rhombohedral BiAg3S3 in #161
functional: DFT-r2SCAN
K0: 32 GPa

hexagonal PtB in #194
functional: DFT-r2SCAN
K0: 275 GPa

cubic Ga4As3N in #215
functional: DFT-r2SCAN
K0: 88 GPa

tetragonal AgCu3Sc2 in #99
functional: DFT-r2SCAN
K0: 108 GPa

tetragonal Ru2LaSiP in #107
functional: DFT-r2SCAN
K0: 127 GPa

orthorhombic Al4IrBa in #51
functional: DFT-r2SCAN
K0: 61 GPa

monoclinic CoMn3HfSc in #8
functional: DFT-r2SCAN
K0: 99 GPa

ullmannite-type PdSbS
functional: DFT-r2SCAN
K0: 95 GPa

half-Heusler CoTiSb in #216
functional: vdW-DF3-opt2
K0: 149 GPa

cubic SnAuLi2 in #216
functional: DFT-r2SCAN
K0: 65 GPa

trigonal Ni3Sr2 in #164
functional: r2SCAN+rVV10
K0: 42 GPa

tetragonal MgP4 in #92
functional: DFT-r2SCAN
K0: 63 GPa

Fe2Ni3Pt3 in Im-3m
functional: DFT-r2SCAN
K0: 224 GPa

YIn11N12 in Cmc21
functional: r2SCAN+rVV10
K0: 141 GPa

triclinic NbZnLaSrO6 in #1
functional: MACE-MPA-0 (machine-learned potential)
K0: 130 GPa

cubic Ti4CN3 in #221
functional: DFT-r2SCAN
K0: 290 GPa

orthorhombic RuErGe in #62
functional: DFT-r2SCAN
K0: 138 GPa

HgPo in Fm-3m
functional: DFT-r2SCAN
K0: 49 GPa

tetragonal BiZr2Sc2Sb in #107
functional: DFT-r2SCAN
K0: 82 GPa

LaY5Al3 in P-62m
functional: DFT-r2SCAN
K0: 53 GPa

orthorhombic RuFeLa in #74
functional: DFT-r2SCAN
K0: 114 GPa

Mg3Zr2Pt2 in R-3m
functional: DFT-r2SCAN
K0: 100 GPa

Ru8CuAl in P2/m
functional: DFT-r2SCAN
K0: 278 GPa

orthorhombic SnAl4Te7 in #31
functional: r2SCAN+rVV10
K0: 21 GPa